tetragonal Ga2Al4P3Bi3 (#115) was studied in DFT (LDA), where its cell volume V (Z = 1) equals 297.5 Å³.
Within DFT (r2SCAN), cubic PdCuZnAl (#216) is found to have a cell volume V (Z = 4) of 215.0 Å³.
Within DFT (r2SCAN), monoclinic SrYScTe4 (#10) is found to have a cell volume V of 244.6 Å³, a number of atoms in the cell of 7 and a volume per atom of 34.94 Å³.
trigonal rubidium tellurite (#150) was studied in r2SCAN+D3(BJ), where its cell volume V (12 atoms) equals 268.7 Å³.
Within DFT (r2SCAN), orthorhombic strontium metaniobate (#55) is found to have a cell volume V of 240.7 Å³ and a number of atoms in the cell of 18.
Within DFT (r2SCAN), Ti4Nb5O9 (Pmmm) is found to have a cell volume V (18 atoms) of 214.2 Å³.
Within DFT (r2SCAN), monoclinic Ga3B2As4Sb (#8) is found to have a cell volume V of 396.8 Å³ and a number of atoms in the cell of 20.
Within DFT (r2SCAN), tetragonal SrCu4Ga2 (#139) is found to have a cell volume V (14 atoms) of 219.4 Å³.
Within DFT (r2SCAN), orthorhombic CePtGe (#38) is found to have a cell volume V (18 atoms) of 400.0 Å³.
Within DFT (r2SCAN), tetragonal AgGa5 (#140) is found to have a cell volume V of 439.1 Å³ and a number of atoms in the cell of 24.
Within DFT (r2SCAN), LiCaUN3 (P21/m) is found to have a cell volume V (12 atoms) of 173.9 Å³ and a volume per atom of 14.49 Å³.
cubic Y2AuMg (#225) was studied in DFT-PBEsol, where its cell volume V (16 atoms) equals 381.5 Å³.
Within SevenNet-l3i5 (machine-learned potential), cubic Mn2Ta2O7 (#227) (remark: not the ground state) is found to have a cell volume V (Z = 8) of 1114 Å³.
Within SevenNet-0 (machine-learned potential), ThCo2H2 (P6/mmm) is found to have a cell volume V of 58.37 Å³ and a number of atoms in the cell of 5.
Within PET-OMat-S (machine-learned potential), orthorhombic V4CN3 (#35) is found to have a cell volume V of 139.9 Å³ and a number of atoms in the cell of 16.
cubic Cu3OI (#221) was studied in PBEsol+D3(BJ), where its cell volume V (5 atoms) equals 69.78 Å³ and its volume per atom equals 13.96 Å³.
Within r2SCAN+rVV10, Cs2InAlSe4 (C2) is found to have a cell volume V of 558.9 Å³, a number of atoms in the cell of 16 and a volume per atom of 34.93 Å³.
Within DFT (r2SCAN), CdHe2HfF6 (Fm-3m) is found to have a cell volume V (Z = 4) of 601.9 Å³.
Within DFT-PBEsol, luzonite-type In0.25Ga0.75N is found to have a cell volume V of 98.51 Å³, a number of atoms in the cell of 8 and a volume per atom of 12.31 Å³.
Within DFT (r2SCAN), stannite-type copper cadmium tin sulfide is found to have a cell volume V (16 atoms) of 339.1 Å³ and a volume per atom of 21.19 Å³.
Within LAK, tetragonal strontium orthosilicate (#139) is found to have a cell volume V (14 atoms) of 171.6 Å³.
Within DFT (r2SCAN), TmSb (Fm-3m) is found to have a cell volume V of 239.2 Å³ and a number of formula units Z of 4.
La2AuCu (P4/mmm) was studied in GAM, where its cell volume V equals 110.2 Å³ and its number of formula units Z equals 1.
Within HSEsol, SrPtSi3 (Fmm2) is found to have a cell volume V of 359.6 Å³, a number of atoms in the cell of 20 and a volume per atom of 17.98 Å³.